First-principles data

[PET-OMat-S (machine-learned potential)] SrCdZn2Si2 [P-3m1]: cell volume V = 125.6 Å³, number of formula units Z = 1, volume per atom = 20.93 Å³
[r²SCAN+rVV10] HfZrVSe6 [P312]: volume of the unit cell (9 atoms) = 214.5 Å³, volume per atom = 23.83 Å³
[r²SCAN+D3(BJ)] Ti2Te2P [R-3m]: unit cell volume (hexagonal axes, Z = 3) = 326.9 Å³
[MACE-MPA-0+D3(BJ) (machine-learned potential)] KScO2 [I4_1/amd]: unit cell volume = 222.9 Å³, number of formula units Z = 4
[PBEsol] β-PbO2 [P4_2/mnm]: volume of the conventional unit cell (6 atoms) = 85.16 Å³
[vdW-DF-cx] SnS [P-6m2]: volume of the unit cell = 48.76 Å³, number of formula units Z = 1
[WC] rock-salt GaP: unit-cell volume (Z = 4) = 134.3 Å³
[r²SCAN+U] RbCeCoF6 [Imma]: cell volume V = 597.6 Å³, number of formula units Z = 4
[r²SCAN+SOC] CsRbThSrS4 [P2/m]: unit cell volume (Z = 1) = 252.9 Å³, volume per atom = 31.62 Å³
[PBEsol] Mo2C [I4/mcm]: volume of the conventional unit cell (12 atoms) = 137.9 Å³, volume per atom = 11.49 Å³
[MACE-MPA-0 (machine-learned potential)] MnCoIn [F-43m]: conventional cell volume (Z = 4) = 225.8 Å³
[PBEsol] BaInGa3 [I-4m2]: unit cell volume = 234.9 Å³, number of atoms in the cell = 10, volume per atom = 23.49 Å³
[LDA] chalcopyrite CuAlS2: unit cell volume = 285.2 Å³, number of formula units Z = 4
[r²SCAN+rVV10] Mo5Sb4 [I4/m]: unit cell volume = 352.1 Å³, number of atoms in the cell = 18, volume per atom = 19.56 Å³
[MACE-MPA-0 (machine-learned potential)] Pb2Cd2SSe3 [Cm]: cell volume V = 414.9 Å³, number of formula units Z = 2
[PET-OMAD-S+D3(BJ) (machine-learned potential)] In2GaAlN4 [R3m]: conventional cell volume (hexagonal axes) = 310.2 Å³, number of formula units Z = 3, volume per atom = 12.92 Å³